Computed values

Q: What does r2SCAN with HSE06 band edges give for the aluminum nitride (000-1)/Nb₃Pb interface (remark: this method failed its lab check)?
A: The electron barrier is 1.89 eV and the hole barrier is 3.72 eV.

Q: What does r2SCAN+rVV10 give for Tl3Ca2CeSe6 in C2/m?
A: The interband ε2 (0.5 eV) is 5.7, the interband ε2 (0.75 eV) is 4.9, the interband ε2 (1 eV) is 4.6, the interband ε2 (1.25 eV) is 6.7, the interband ε2 (1.5 eV) is 6.4 and the interband ε2 (2 eV) is 5.6.